Calculated properties

formula & case & method & extinction ratio of the wire-grid polariser at a wavelength of 365 nm [dB] & wire-grid transmission for the passed polarisation at 365 nm [%] \\
\hline
chalcopyrite In0.5Ga0.5Sb & gap: own, wavelength: 365, period: 100, width: 30, height: 150 & Meep, on r2SCAN+rVV10 & 57.5 & 58 \\